Formula & Space group & Theory & Result \\
\hline
Pd15PtSn4 & P4/mmm & r2SCAN meta-GGA & average Pd Bader charge -0.22 e; average Pt Bader charge -0.26 e; average Sn Bader charge 0.88 e \\
Li$_{4}$PuS$_{8}$Sc$_{3}$ & R$\bar{3}$m & r2SCAN meta-GGA & average Li Bader charge 0.91 e; average Sc Bader charge 1.88 e; average Pu Bader charge 1.79 e; average S Bader charge -1.38 e \\